DFT results

Calculations on magnesium hexafluoroantimonate [P1̄] with r2SCAN+rVV10 yield a hole DOS effective mass of 16 m₀, an effective density of states in the valence band at 300 K of 1.7e+21 per cm³ and a VB1–VB2 splitting of 0.01 eV.

Calculations on Cd₂Cl₃F [C2/m] with r2SCAN+rVV10 yield a hole DOS effective mass of 11 m₀, an effective density of states in the valence band at 300 K of 9.3e+20 per cm³ and a VB1–VB2 splitting of 0.00 eV.

With r2SCAN+rVV10, we obtain for gamma-palladium chloride a hole DOS effective mass of 1.7 m₀, an effective density of states in the valence band at 300 K of 5.4e+19 per cm³ and a VB1–VB2 splitting of 0.50 eV.

With r2SCAN+rVV10, we obtain for SrCaAt₄ [P2/m] a hole DOS effective mass of 0.86 m₀, an effective density of states in the valence band at 300 K of 2e+19 per cm³ and a VB1–VB2 splitting of 0.13 eV.

With r2SCAN+rVV10, we obtain for ZrSnSeS₃ [Pmn2₁] a hole DOS effective mass of 2.7 m₀, an effective density of states in the valence band at 300 K of 1.1e+20 per cm³ and a VB1–VB2 splitting of 0.04 eV.